* Pb4TeSe3 (space group Pm-3m): PBE (remark: doubtful: it includes the strain energy of another functional's geometry) ΔE_mix vs. Fm-3m PbSe and Fm-3m PbTe 25.95 meV per atom